First-principles data

## orthorhombic AlB4Sb5 (Imm2)
MACE-MPA-0 (machine-learned potential) results
cell volume V (Z = 2): 406.4 Å³

## tetragonal Ti4WRh3 (P4/mmm)
DFT (PBEsol) results
cell volume V: 117.5 Å³
number of atoms in the cell: 8

## Ca3V2O8 (R-3m)
DFT (r2SCAN) results
cell volume V (hexagonal axes, 39 atoms): 497.2 Å³

## monoclinic NiSi2P3 (Cc)
DFT (r2SCAN) results
cell volume V (Z = 4): 411.0 Å³

## orthorhombic SrNiAuZn2 (Cmcm)
AM05 results
cell volume V: 380.0 Å³
number of formula units Z: 4
volume per atom: 19.00 Å³

## K2CaCd2Te4 (C2/m)
DFT (PBEsol) results
cell volume V (18 atoms): 605.2 Å³

## TiAu2Al (P63/mmc)
PET-OMat-S (machine-learned potential) results
cell volume V: 140.9 Å³
number of formula units Z: 2

## orthorhombic SrIrO3 (Imma)
DFT (PBEsol) results
cell volume V (20 atoms): 242.6 Å³
volume per atom: 12.13 Å³

## rhombohedral Sc2SeP (R-3m)
HISS results
cell volume V (hexagonal axes, Z = 3): 232.4 Å³

## cubic HfNbMo4 (F-43m)
DFT (r2SCAN) results
cell volume V: 420.2 Å³
number of atoms in the cell: 24

## orthorhombic TiRu6Si5 (Cmmm)
PET-OMat-S (machine-learned potential) results
cell volume V (24 atoms): 309.6 Å³

## tetragonal ZrNi15Sn4 (P4/mmm)
DFT (r2SCAN) results
cell volume V (20 atoms): 251.8 Å³

## monoclinic Ag2Zn3Ga2 (C2/m)
DFT (r2SCAN) results
cell volume V (14 atoms): 225.3 Å³

## trigonal ZrSnPt3Se10 (P3m1)
r2SCAN+rVV10 results
cell volume V: 343.5 Å³
number of atoms in the cell: 15
volume per atom: 22.90 Å³

## tetragonal Hf4Mn (I4/m)
r2SCAN+rVV10 results
cell volume V (10 atoms): 194.4 Å³
volume per atom: 19.44 Å³

## orthorhombic POBr3 (Aem2)
HSE06+D3 results
cell volume V (20 atoms): 664.9 Å³
volume per atom: 33.25 Å³